Simulation summary

A Hg vacancy (V_Hg) in Cd3HgCl8 [R-3m, no. 166] was studied in r2SCAN+rVV10 with HSE06 band edges (remark: further charges may be stable), where its charge-state transition level (+/0) referenced to the VBM equals 0.54 eV, its donor ionization energy (+/0) equals 3.23 eV, its charge-state transition level (0/2−) referenced to the VBM equals 1.32 eV and its charge-state transition level (0/2−) under the CBM equals 2.46 eV. N substituting for O (N_O) in amorphous Sn33.33O66.67 (site average) was studied in DFT-r2SCAN (remark: the same calculation in HSE06 failed its lab check; a learned potential made the glass), where its charge-state transition level (+/0) referenced to the VBM equals 1.07 eV, its acceptor ionization energy (0/−) equals 1.12 eV and its charge-state transition level (+/−) referenced to the VBM equals 1.10 eV. Si substituting for Ga (Si_Ga) in Ga2Ag2Se3S [C2, no. 5] was studied in DD-RSH-CAM, where its charge-state transition level (+/0) referenced to the VBM equals 2.09 eV and its donor ionization energy (+/0) equals 0.02 eV. Within r2SCAN with HSE06 band edges, a H interstitial defect (H_i) in VCa2O4Cl [Pbcm, no. 57] is found to have a charge-state transition level (+/0) referenced to the VBM of 3.42 eV, a donor ionization energy (+/0) of 1.51 eV, an acceptor ionization energy (0/−) of 4.02 eV and a charge-state transition level (0/−) under the CBM of 0.91 eV. Co on Zn's site in Cu2ZnSiSe2S2 [C2] was studied in DFT-HSE06, where its acceptor ionization energy (0/−) equals 1.62 eV and its charge-state transition level (0/−) under the CBM equals 0.44 eV. Within r2SCAN+rVV10 with HSE06 band edges, N substituting for Se (N_Se) in In2ZnSe2S2 [P1, no. 1] (site 1a: 0.13 0.64 0.73) is found to have an acceptor ionization energy (0/−) of 1.03 eV and a charge-state transition level (0/−) under the CBM of 1.15 eV. Within DD-RSH-CAM, Nb substituting for Zr (Nb_Zr) in Zr3GeO8 [I-42m, no. 121] (site 2a: 0 0 0) is found to have a charge-state transition level (+/0) referenced to the VBM of 3.60 eV, a donor ionization energy (+/0) of 3.14 eV, an acceptor ionization energy (0/−) of 5.29 eV and a charge-state transition level (0/−) under the CBM of 1.45 eV. Within r2SCAN with HSE06 band edges, an O vacancy (V_O) in orthorhombic perovskite lanthanum yttrium oxide (8d site (0.19, 0.57, 0.69)) (remark: further charges may be stable) is found to have a charge-state transition level (2+/+) referenced to the VBM of 3.27 eV, a charge-state transition level (2+/+) under the CBM of 3.05 eV, a charge-state transition level (+/0) referenced to the VBM of 4.28 eV, a donor ionization energy (+/0) of 2.03 eV, an acceptor ionization energy (0/−) of 5.31 eV and a charge-state transition level (0/−) under the CBM of 1.00 eV. Within DFT-HSE06, a Ba vacancy (V_Ba) in BaSi7N10 [Pc, no. 7] (remark: further charges may be stable) is found to have a charge-state transition level (−/2−) referenced to the VBM of 1.19 eV and a charge-state transition level (−/2−) under the CBM of 4.09 eV. Within r2SCAN+rVV10 with HSE06 band edges, a H interstitial defect (H_i) in YSbSe3 [P21/m, no. 11] is found to have a charge-state transition level (+/−) referenced to the VBM of 0.71 eV and a charge-state transition level (+/−) under the CBM of 0.63 eV. Within r2SCAN with HSE06 band edges, Sn substituting for In (Sn_In) in GaIn7O12 [C2/c, no. 15] (4e site (0, 0.71, 0.25)) (remark: Its formation energy is below zero at every Fermi level, so either the crystal takes up this defect in bulk, or a competing phase that would limit it isn't listed) is found to have a charge-state transition level (+/0) referenced to the VBM of 2.63 eV and a donor ionization energy (+/0) of 0.02 eV. Within DFT-HSE06, Sr substituting for Ag (Sr_Ag) in InCd2AgS4 [I-42m, no. 121] is found to have a charge-state transition level (+/0) referenced to the VBM of 1.74 eV and a donor ionization energy (+/0) of 0.03 eV. Within r2SCAN with HSE06 band edges, a Ti vacancy (V_Ti) in TiHfBa2O6 [P4mm, no. 99] (remark: further charges may be stable) is found to have a charge-state transition level (2+/+) referenced to the VBM of 0.30 eV, a charge-state transition level (2+/+) under the CBM of 3.75 eV, a charge-state transition level (+/0) referenced to the VBM of 0.92 eV, a donor ionization energy (+/0) of 3.14 eV, a charge-state transition level (0/4−) referenced to the VBM of 1.30 eV and a charge-state transition level (0/4−) under the CBM of 2.75 eV. Within DFT-r2SCAN, W on Hf's site next to a vacancy of Zr in HfZrO4 [Pc] (an ordered alloy) (remark: the host may rearrange around W_Hf–v_Zr(+1); a level of W_Hf–v_Zr may be missing) is found to have a charge-state transition level (+/0) referenced to the VBM of 0.78 eV. Within DFT-HSE06, As substituting for S (As_S) in InSiS3 [C2/m, no. 12] (Wyckoff position 4i (0.43, 0, 0.74)) (remark: further charges may be stable) is found to have a charge-state transition level (3+/+) referenced to the VBM of 0.08 eV, a charge-state transition level (3+/+) under the CBM of 2.21 eV, a charge-state transition level (+/−) referenced to the VBM of 0.83 eV and a charge-state transition level (+/−) under the CBM of 1.46 eV. Within DFT-r2SCAN, Ta on Hf's site in HfO2 [Pca21] (remark: some electrons of Ta_Hf(-3) may be the host's own) is found to have a charge-state transition level (−/3−) referenced to the VBM of 4.51 eV. A Tm-for-K substitution in orthorhombic K3NbSe4 [Pnma] (8d site (0.06, 0.55, 0.29)) was studied in DFT-HSE06 (remark: further charges may be stable; 4f levels left out), where its charge-state transition level (2+/+) referenced to the VBM equals 1.20 eV and its charge-state transition level (2+/+) under the CBM equals 1.46 eV. O substituting for Se (O_Se) in RuAsSe [P21, no. 4] (site 2a: 0.16 0.37 0.57) was studied in DFT-HSE06, where its charge-state transition level (+/0) referenced to the VBM equals 0.21 eV, its donor ionization energy (+/0) equals 1.48 eV, its acceptor ionization energy (0/−) equals 1.12 eV, its charge-state transition level (0/−) under the CBM equals 0.57 eV, its charge-state transition level (−/2−) referenced to the VBM equals 1.30 eV and its charge-state transition level (−/2−) under the CBM equals 0.39 eV. Co substituting for Si (Co_Si) in amorphous Si36.36N18.18O45.45 (site average) was studied in DFT-HSE06 (remark: this method failed its lab check in oxides; a learned potential made the glass; HSE06 spreads holes too much in silica; the carrier often lies away from the defect), where its charge-state transition level (+/0) referenced to the VBM equals 0.10 eV and its donor ionization energy (+/0) equals 5.35 eV. N substituting for Se (N_Se) in MoW2Se2S4 [P-6m2, no. 187] was studied in r2SCAN+rVV10 with HSE06 band edges, where its acceptor ionization energy (0/−) equals 0.47 eV and its charge-state transition level (0/−) under the CBM equals 1.01 eV. C substituting for P (C_P) in Sn2Ag3Si3P6 [I-43m, no. 217] was studied in DFT-HSE06, where its acceptor ionization energy (0/−) equals 0.02 eV and its charge-state transition level (0/−) under the CBM equals 0.49 eV. N substituting for Se (N_Se) in Ca5SeS4 [C2/m, no. 12] was studied in r2SCAN with HSE06 band edges, where its charge-state transition level (+/0) referenced to the VBM equals 0.37 eV, its donor ionization energy (+/0) equals 2.87 eV, its acceptor ionization energy (0/−) equals 1.22 eV and its charge-state transition level (0/−) under the CBM equals 2.01 eV. A Ge vacancy (V_Ge) in Zn2GeSiN4 [I-4, no. 82] was studied in r2SCAN with HSE06 band edges (remark: further charges may be stable), where its charge-state transition level (2−/4−) referenced to the VBM equals 3.69 eV. A H interstitial defect (H_i) in Cu2AgPS4 [I-42m, no. 121] was studied in r2SCAN with HSE06 band edges, where its charge-state transition level (+/−) referenced to the VBM equals 1.26 eV and its charge-state transition level (+/−) under the CBM equals 1.27 eV.